DFT results

When Ba2CuHgO4 in P4/mmm is calculated with r2SCAN, the shear modulus G is 25.6 GPa, the E-modulus is 68.7 GPa, the Poisson's ratio (μ) is 0.34, the mass per unit volume is 6.87 g/cm³, the B is 71.2 GPa and the universal anisotropy index (5G_V/GR + KV/KR − 6) is 2.8. In experiments on Ba2CuHgO4 (Hg-1201, P4/mmm), the bulk modulus is 69.4 GPa (optimally doped).
We ran r2SCAN on Mg2Si2AsP3 in C2 and found that its static dielectric constant is 10.3.
When Sr2MnSbSe5 in Cmc21, no. 36 is calculated with r²SCAN+rVV10, the C44 is 12.5 GPa, the C55 is 26.1 GPa and the C66 is 19.1 GPa.
We ran r2SCAN on Ba2Cu3O5 in Cmmm, no. 65 (evaluated at temperature T = 600 K) and found that its phonon thermal conductivity in the a direction inside one 100 nm grain is 2.9 W/(m K), its single-grain lattice thermal conductivity κl (b axis, 100 nm grain) is 2.0 W/(m K) and its c-axis κph within one 100 nm crystallite is 1.3 W/(m K).
We ran PBEsol with the coupling to phonons on Li2Cu7Ga3 in I4/mmm, no. 139 and found that its electronic heat capacity coefficient γel is 10.65 mJ/(mol K²).
We ran r2SCAN on a neutral gallium-site vacancy (V_Ga) in GaAl3N4 in P-43m, no. 215 (Ga-rich growth conditions) and found that its defect formation energy (no ionic relaxation) is 7.94 eV and its total magnetic moment change ΔM is 3 μ_B.
We ran r²SCAN+U shifted to the HSE06 gap on Sr3LaTi2O8 in P1, no. 1 and found that its zero-frequency electronic refractive index is 2.30, its electronic dielectric constant is 5.29, its optical birefringence (λ → ∞) is 0.320, its optical birefringence at 589 nm is 1.165 and its threshold energy for direct absorption of 1 per micrometer is 1.56 eV.
We ran r²SCAN with HSE06 band edges on an oxygen-site vacancy (V_O) in magnesium orthotellurate in R3, no. 146 (on the 9b lattice site at 0.05, 0.37, 0.28) (remark: further charges may be stable) and found that its luminescence band width at room temperature for capture of an electron by the defect with charge +2 is 0.81 eV.
When ScNiIrSi2 in I-4m2, no. 119 is calculated with r2SCAN, the magnitude of ms(Ni) with SOC is 0.23 μ_B.
We ran r²SCAN+rVV10 on InSbSe4 in P2/m, no. 10 and found that its C44 is 35.3 GPa, its C55 is 8.4 GPa, its C66 is 9.8 GPa, its C15 is -0.2 GPa, its C25 is 2.5 GPa and its C35 is -2.0 GPa.
When NaDyS2 in R-3m, no. 166 is calculated with r2SCAN, the Δa/a (%) per 1% ΔV/V is 0.25 and the percentage lattice strain Δc/c at 1% volume dilatation is 0.50.
We ran r2SCAN on a (1 1 0)-oriented surface of Zr2Au2In in P4/mbm, no. 127 (terminated by 2 In over Zr) and found that its work function φ is 4.46 eV.
We ran MS0 on Sr2Ga2Bi in Cmmm, no. 65 ((001) plane strained biaxially by +3%, remaining dimensions unchanged) and found that its mean density of states in a window of roughly ±0.2 eV centred on EF is 0.555 states/eV per atom.
We ran r²SCAN+rVV10 with HSE06 band edges on substitutional fluorine on the tellurium site (F_Te) in Ba2GeTe2Se2 in P21/m, no. 11 (on the 2e position, fractional coordinates 0.61, 0.25, 0.91) and found that its charge-state transition level (+1/0) referenced to the VBM is 0.73 eV, its charge-state transition level (+1/0) under the CBM is 0.83 eV, its charge-state transition level (0/−1) referenced to the VBM is 0.76 eV and its charge-state transition level (0/−1) under the CBM is 0.80 eV.
When a (100) film of Ca2CuFeO3S (about 8 Å thick, with Co for the outermost Fe) is calculated with PBEsol, the spin polarization around the Fermi energy is -44.80 % and the maximum local spin moment is 2.996 μ_B.
We ran r²SCAN+U on a (0 1 0)-oriented surface of Cu2Fe2Ge4O13 in P21/m, no. 11 (terminated by a half layer of Cu over Fe, 4 O, Ge4O5, 4 O, Fe, 2 Cu and Fe) and found that its E_surf is 1.00 J/m^2.
We ran HSE06+BSE on A-lanthanum oxide (remark: doubtful) and found that its Eb (lowest direct exciton) is 0.491 eV and its refractive index at 589 nm including excitonic effects is 2.201. Experiment gives La2O3 (P-3m1) a refractive index of 2.03 (at 589 nm, only one index listed).
We ran r2SCAN on CrMn4Co3 in P4/mmm, no. 123 and found that its reflectance at 450 nm is 53 %, its reflectance at 550 nm is 51 %, its reflectance at 633 nm is 50 % and its reflectance at 650 nm is 50 %.
When La3Cu2Au in P-3m1, no. 164 is calculated with r2SCAN, the 5d-projected local density of states at the Fermi level per eV per lanthanum atom is 0.90, the 4f-projected local density of states at the Fermi level per eV per lanthanum atom is 0.13, the 3d-projected local density of states at the Fermi level per eV per copper atom is 0.12 and the 5d-projected local density of states at the Fermi level per eV per gold atom is 0.091.
We ran r²SCAN+rVV10 on C8H12O2S in P21, no. 4 and found that its electron effective mass along b is 3.0 m0, its effective electron mass at 10° to the a* axis is 5.3 m0 and its effective mass mn* for electrons 10° away from the c axis is 6.6 m0.
We ran r²SCAN + spin-orbit coupling on SnVS2 in R-3m and found that its orbital moment μL of V for spins parallel to the a axis is -0.031 μ_B.
When a (11-20)-oriented surface of Ba2AgAuAs2 in P-6m2, no. 187 (9.1 Å thick layer) is calculated with r²SCAN+SOC, the calculated band gap Eg is 0.61 eV.
When Sr3SiCl2 in Immm, no. 71 is calculated with r²SCAN+rVV10 shifted to the HSE06 gap, the zero-frequency electronic refractive index is 3.00, the electronic dielectric constant is 9.00, the optical constant n at 589 nm is 2.70, the optical birefringence (λ → ∞) is 0.529, the optical birefringence at 589 nm is 1.068 and the threshold energy for direct absorption of 1 per micrometer is 0.55 eV.
We ran r2SCAN on Hg3Mg3S5Te in P3m1, no. 156 and found that its mass per unit volume is 5.173 g/cm³, its avg. NN distance rNN is 2.516 Å, its unit cell dimension a is 4.179 Å, its lattice constant c is 20.43 Å and its avg. NN distance at the Hg site (4 neighbors) is 2.635 Å.